Computed values

[r2SCAN+rVV10 with HSE06 band edges] strontium calcium bismuth nitride SrCa2BiN [P4/mmm], point defect V_Sr, at the allowed chemical potentials that minimize its formation energy (remark: further charges may be stable): formation energy with Fermi level at valence band top (charge 0) = 2.98 eV, formation energy with Fermi level at valence band top (charge -1) = 2.99 eV, formation energy with Fermi level at valence band top (charge -2) = 3.01 eV
[DFT-LDA] BAl4As4Sb [Imm2]: electron effective mass = 0.35 m_e
[r²SCAN] MgPd3Au4 [C222]: mean interband ε2 from 800 to 2500 nm = 30
[r2SCAN+rVV10] K3MgIn3Cl8 [R-3m]: mean Bader basin volume (K) = 21.0 Å³, mean Bader basin volume (Mg) = 5.7 Å³, mean Bader basin volume (In) = 31.6 Å³, mean Bader basin volume (Cl) = 33.9 Å³
[r2SCAN+U] Bi2CeO4Te [P4/mmm]: field gradient Vzz (Bi) = -11.4 ×10²¹ V/m², field gradient's asymmetry (Bi) = 0.00, quadrupole coupling size (Bi) = 116 MHz, highest NQR line (Bi) = 19.3 MHz, field gradient Vzz (O) = 4.03 ×10²¹ V/m², field gradient's asymmetry (O) = 0.99
[r²SCAN] zirconium iron germanide Zr3FeGe3 [C2/m]: electrons per atom (filled shells, Ge 4p) = 3.0, band centre from the Fermi level (filled shells, Ge 4p) = -3.52 eV
[r2SCAN+U] InMoO4 [Cmmm]: mean on site force constant (In) = 267 N/m, mean on site force constant (Mo) = 448 N/m, mean on site force constant (O) = 216 N/m
[r2SCAN+U] LiGa4VO8 [C2/m]: largest spin moment within a sphere = 1.54 μB
[r²SCAN] YSc6Se8 [Fm-3m]: bulk modulus = 76 GPa
[r²SCAN] titanium molybdenum boride TiMo3B8 [Pm]: density = 6.65 g/cm³, energy above competing phases = 53 meV/atom, cohesive energy = 6.49 eV/atom, states at Fermi level = 0.31 per eV per atom
[r²SCAN] CsNa2Cl3·2H2O [C2/c]: rms displacement along one axis at 0 K (Cs) = 0.053 Å, rms displacement along one axis at 0 K (Na) = 0.074 Å, rms displacement along one axis at 0 K (O) = 0.080 Å, rms displacement along one axis at 0 K (H) = 0.149 Å, rms displacement along one axis at 0 K (Cl) = 0.067 Å
[r2SCAN+rVV10] fcc Al(100) on a cubic ZnAl2O4(100) substrate, coincidence cell 3: shortest distance across = 1.77 Å, interface dipole = -0.934 eV
[r2SCAN+rVV10 and r2SCAN] copper aluminum tin selenide CuAlSnSe4 [I-4]: largest shear thickness coupling k2 = 1.0 %, largest clamped film e31f = 0.17 C/m², largest harvesting figure = 0.34 GPa
[r2SCAN+U+rVV10] sodium mercury manganese chloride NaHgMnCl6 [C2/c]: electron effective mass = 36.00 m_e
[MACE-MPA-0 (machine-learned potential)] CdCaC2O6 [R-3]: volume = 12 Å³/atom
[r²SCAN] rubidium gadolinium tungsten oxide RbGdW2O8 [C2/c]: rms displacement at 298 K (W, a) = 0.067 Å, rms displacement at 298 K (W, b) = 0.065 Å, rms displacement at 298 K (W, c) = 0.065 Å, rms displacement at 298 K (O, a) = 0.092 Å, rms displacement at 298 K (O, b) = 0.088 Å, rms displacement at 298 K (O, c) = 0.089 Å